Simulation summary

rock-salt RbF (Fm-3m) was studied in PBEsol+D3, where its cell volume (Z = 4) equals 172.1 Å³.
GaO3Sb (Pm-3m) was studied in DFT (LDA), where its unit cell volume equals 55.97 Å³ and its number of atoms in the cell equals 5.
potassium tetraiodozincate (P21/m) was studied in r2SCAN+rVV10, where its cell volume equals 558.3 Å³ and its number of formula units Z equals 2.
Within r2SCAN+rVV10, As4Ba3Zn2 (C2/m) is found to have a cell volume (Z = 2) of 497.5 Å³ and a volume per atom of 27.64 Å³.